{"formula": "HfMo2/AlGaAs2 (001) Schottky contact", "xc": "r²SCAN", "interfacial energy γ [J/m2]": 0.45}
{"formula": "Na4PdIn3O8", "sg": "C2/m", "xc": "r2SCAN shifted to the HSE06 gap", "refractive index (589 nm, nearly ⊥ ab plane)": 2.02, "index of refraction for b-polarized light (589 nm)": 2.19, "real part of the refractive index at 589 nm with the electric field 7° off the a axis": 2.34}
{"formula": "monoclinic HfO2", "case": "Zr on the Hf site adjacent to Lu on the Hf site", "xc": "HSE", "(+1/0) charge transition level above the VBM [eV]": 0.25, "(+1/0) charge transition level below the CBM [eV]": 5.44, "(0/-1) charge transition level above the VBM [eV]": 0.47, "(0/-1) charge transition level below the CBM [eV]": 5.22}
{"formula": "LiFe2OF5", "sg": "Pc, #7", "xc": "r2SCAN+U", "net spin moment [μ_B/atom]": 0.00}